Q: What does r²SCAN+rVV10 give for tetragonal Ca1 La2 O1 Pt1 in P4/mmm, #123?
A: The cell volume (5 atoms) is 113.1 Å³.

Q: What does DFT-HSE06 give for tetragonal ordered HgGe0.5Si0.5P2 in I-4, #82?
A: The cell volume (16 atoms) is 347.4 Å³.

Task: estimate the rVV10 result for trigonal Cd1 Pb1 S2 in P3m1, #156.
Answer: cell volume 210.3 Å³ and number of atoms in the cell 8

Q: What does revPBE give for hexagonal N1 Na1 Sn1 in P63mc, #186?
A: The cell volume is 110.4 Å³ and the number of formula units Z is 2.